Calculated properties

At the r2SCAN level, AlB2-type CrB2 in P6/mmm shows a cohesive energy of 5.62 eV per atom.
According to r2SCAN, TaCl3 in C2/m has a cohesive energy of 4.40 eV per atom.